* hexagonal V<sub>2</sub>PdC (P6<sub>3</sub>/mmc): DFT-r2SCAN Im ε<sub>inter</sub> at ħω = 3 eV 14, Im ε<sub>inter</sub> at ħω = 5 eV 11
* orthorhombic SrCu<sub>2</sub>Zn<sub>5</sub> (Immm): DFT-r2SCAN Im ε<sub>inter</sub> at ħω = 3 eV 4.7, Im ε<sub>inter</sub> at ħω = 5 eV 3.5
* orthorhombic Zr<sub>3</sub>Zn<sub>3</sub>Al<sub>2</sub> (Cmcm): DFT-r2SCAN Im ε<sub>inter</sub> at ħω = 3 eV 12, Im ε<sub>inter</sub> at ħω = 5 eV 12
* monoclinic PdCu<sub>2</sub> (C2/m): DFT-r2SCAN Im ε<sub>inter</sub> at ħω = 0.5 eV 42, Im ε<sub>inter</sub> at ħω = 0.75 eV 16, Im ε<sub>inter</sub> at ħω = 1 eV 20, Im ε<sub>inter</sub> at ħω = 1.25 eV 23, Im ε<sub>inter</sub> at ħω = 1.5 eV 25, Im ε<sub>inter</sub> at ħω = 2 eV 16
* Ta2Te (P4/nmm): r2SCAN+rVV10 Im ε<sub>inter</sub> at ħω = 3 eV 14, Im ε<sub>inter</sub> at ħω = 5 eV 14
* PrTe₂Se (Cmcm, no. 63): r2SCAN+rVV10 Im ε<sub>inter</sub> at ħω = 3 eV 3.0, Im ε<sub>inter</sub> at ħω = 5 eV 10
* hexagonal pentaniobium trisilicide: DFT-r2SCAN Im ε<sub>inter</sub> at ħω = 0.5 eV 70, Im ε<sub>inter</sub> at ħω = 0.75 eV 60, Im ε<sub>inter</sub> at ħω = 1 eV 44, Im ε<sub>inter</sub> at ħω = 1.25 eV 34, Im ε<sub>inter</sub> at ħω = 1.5 eV 29, Im ε<sub>inter</sub> at ħω = 2 eV 28
* orthorhombic Fe<sub>3</sub>Co (Cmme): DFT-r2SCAN Im ε<sub>inter</sub> at ħω = 3 eV 14, Im ε<sub>inter</sub> at ħω = 5 eV 5.5